DFT results

When trigonal Re2 S2 Se4 Ta1 (P3m1) is calculated with rev-vdW-DF2, the volume of the unit cell is 181.3 Å³ and the number of atoms in the cell is 9.